Computed values

TiSn3O8 (Immm, no. 71), Cl on the O site (Cl_{O}), Wyckoff 8m, x = 0.24, y = 0, z = 0.19, optimal growth conditions for forming this defect | r2SCAN with HSE06 band edges (remark: further charges may be stable) | formation energy E_f of the defect with charge 0 for a Fermi level at the top of the valence band: 2.71 eV
Y2ScN3 (P-3m1, no. 164), Ho on the Y site (Ho_{Y}), under the most favorable growth conditions for the defect | r2SCAN with HSE06 band edges | formation energy E_f of the defect with charge 0 for a Fermi level at the top of the valence band: 0.05 eV
half-Heusler TbPtSb, Tb vacancy defect (Vac_{Tb}), under the most favorable growth conditions for the defect | r2SCAN with HSE06 band edges | formation energy E_f of the defect with charge 0 for a Fermi level at the top of the valence band: 2.35 eV | formation energy E_f of the defect with charge -1 for a Fermi level at the top of the valence band: 2.36 eV | formation energy E_f of the defect with charge -2 for a Fermi level at the top of the valence band: 2.41 eV | formation energy E_f of the defect with charge -3 for a Fermi level at the top of the valence band: 2.52 eV
Bi6WO12 (R-3, no. 148), C on the O site (C_{O}), 18f site at (0.04, 0.17, 0.88), most favorable growth conditions for the defect | r2SCAN+rVV10 with HSE06 band edges (remark: further charges may be stable) | formation energy E_f of the defect with charge -2 for a Fermi level at the top of the valence band: 8.89 eV